Calculations on Rb₂KPbF₈ (#10) with r2SCAN yield a Nv at 300 K of 1.3e+21 per cm³, a splitting between the top valence band and the next same-spin band of 0.00 eV and an energy distance to the opposite-spin VBM of 0.04 eV.
Calculations on CaLaF5 (C2/c) with r2SCAN yield an effective hole mass 8° away from the [101] direction of 1.7 m_0, an effective hole mass 8° away from the [101̄] direction of 8.0 m_0 and a hole mass along the b-axis of 34 m_0.